## Sc2TeSe [P-6m2]
PBEsol results
Drude plasma energy (along c): 3.242 eV
resistivity times mean free path, ρλ (mean over directions): 20.03 10⁻¹⁶ Ω m²
resistivity times mean free path, ρλ (in the basal plane): 22.89 10⁻¹⁶ Ω m²
resistivity times mean free path, ρλ (along c): 16.04 10⁻¹⁶ Ω m²
energy relative to the P63/mmc structure: 77.07 meV/atom
Poisson's ratio (Hill average): 0.262